{"formula": "K2PdF5", "sg": "P4/mmm", "xc": "DFT-HSE06", "theoretical least direct gap [eV]": 3.02}
{"formula": "BaPtO3", "sg": "P63mc", "case": "at 600 K", "xc": "DFT-r2SCAN", "cubic forces at classical thermal displacements percent of harmonic": 21, "four phonon percent of heat carrying phonons scattering": 18, "tunnelling percent of conductivity": 6}
{"formula": "cubic HfCoNiAl", "sg": "F-43m", "xc": "DFT-r2SCAN", "wavelength (dip in reflectance) [nm]": 420, "reflectance (dip in reflectance) [%]": 33}
{"formula": "trigonal GaAl5N6", "sg": "P31m", "xc": "DFT-HSE06", "theoretical smallest direct gap [eV]": 5.191}